DFT results

GdAsO3 [P63/mmc, no. 194] by r2SCAN -> unit cell volume (Z = 2) 141.9 Å³
ZnWO4 [C2/c, no. 15] by r2SCAN+rVV10 -> unit cell volume 283.1 Å³, number of formula units Z 4
Zr2ScPt3Zn3 [Amm2, no. 38] by PBEsol -> unit cell volume (18 atoms) 304.9 Å³
Y5Si6 [Cmmm, no. 65] by r2SCAN -> unit cell volume (Z = 2) 461.1 Å³, volume per atom 20.96 Å³